rhombohedral HfZrC2 [R-3m, No. 166]; PBEsol; cell volume V (hexagonal axes): 299.3 Å³; number of formula units Z: 6
orthorhombic Ga2V3O8 [Cmce, No. 64]; r²SCAN+rVV10; unit-cell volume: 549.1 Å³; number of atoms in the cell: 52; volume per atom: 10.56 Å³